Within r2SCAN, MnRuBe$_{4}$ [F$\bar{4}$3m, cubic] is found to have a net moment of 0.5 μB per atom.
Within r2SCAN+rVV10, In$_{2}$Ti$_{2}$O$_{7}$ [Fd$\bar{3}$m, cubic] is found to have a net moment of 0.0 μB per atom.
Within r2SCAN+rVV10, AsS [Fm-3m] (remark: doubtful) is found to have a density of states within about 0.2 eV of the Fermi level of 0.595 states/eV per atom.
NbIr(100)/ZrTe$_{2}$(0001) was studied in r2SCAN+rVV10, where its work of separation equals 1.73 J/m², its shortest distance across equals 2.79 Å and its contact potential equals -1.24 eV.
AlBSF$_{4}$ [C2, monoclinic] (spin polarisation off) was studied in r2SCAN+rVV10, where its calculated band gap equals 3.9 eV.
Within r2SCAN, RbPd$_{2}$O$_{3}$ [R$\bar{3}$m, rhombohedral] is found to have an energy of formation of -0.9 eV per atom.
Zr$_{3}$C [R$\bar{3}$m, rhombohedral] was studied in r2SCAN, where its bulk modulus equals 114 GPa.
Within r2SCAN, Ni$_{2}$PtZn$_{2}$ [C2/m, monoclinic] is found to have a unscreened plasma energy of free electrons of 4.90 eV, a least unscreened plasma energy over polarisations of 4.70 eV, a lowest plasmon of 15.63 eV, a plasmonic quality −ε1/ε2 at 633 nm of 0.37, a sunlight absorbed by an opaque piece of 36 % and a daylight through a 10 nm film of 26 %.
Tl$_{3}$CrS$_{3}$ [P2$_{1}$/m, monoclinic] was studied in r2SCAN+rVV10, where its energy above hull equals 10 meV/atom, its cohesive energy equals 3.52 eV/atom, its density equals 7.55 g/cm³ and its formation energy with spin-orbit coupling equals -0.609 eV/atom.
CaCo$_{4}$Ga$_{8}$ [I4/mmm, tetragonal] was studied in r2SCAN, where its nearest neighbours (Co–Ga) equals 2.49 Å and its nearest neighbours (Ca–Ga) equals 2.88 Å.
Within r2SCAN+rVV10, Rb$_{2}$ThUS$_{6}$ [P2$_{1}$/c, monoclinic] is found to have an energy of formation of -1.7 eV per atom.
Sb$_{2}$Se$_{2}$Te [R$\bar{3}$m, rhombohedral] (uniaxial [11$\bar{2}$0] strain of -3%) was studied in r2SCAN+D3(BJ), where its energy relative to the unstrained cell equals 5.455 meV/atom and its uniaxial stress, positive in tension equals -2.053 GPa.
Within r2SCAN, Mg$_{3}$Ni$_{2}$AuIn$_{3}$ [P$\bar{6}$2m, hexagonal] is found to have a reflectance (450 nm) of 65 %, a reflectance (550 nm) of 57 %, a reflectance (633 nm) of 57 % and a reflectance (650 nm) of 57 %.
Cs$_{8}$Au$_{4}$HBr$_{3}$ [R$\bar{3}$m, rhombohedral] was studied in r2SCAN+rVV10, where its energy above hull equals 84 meV/atom, its cohesive energy equals 2.65 eV/atom, its density equals 4.83 g/cm³ and its formation energy with spin-orbit coupling equals -0.853 eV/atom.
Within r2SCAN, the (11$\bar{2}$0) surface of Ba$_{2}$La$_{3}$Si$_{7}$ [P$\bar{6}$2m, hexagonal] (Si-terminated, with Si and 2 La beneath) is found to have a work function of 3.8 eV.
Within r2SCAN, Cd$_{2}$P$_{3}$Cl [C2/c, monoclinic] is found to have a rms displacement at 298 K (Cd, a) of 0.131 Å, a rms displacement at 298 K (Cd, b) of 0.134 Å, a rms displacement at 298 K (Cd, c) of 0.125 Å, a rms displacement at 298 K (P, a) of 0.097 Å, a rms displacement at 298 K (P, b) of 0.095 Å and a rms displacement at 298 K (P, c) of 0.089 Å.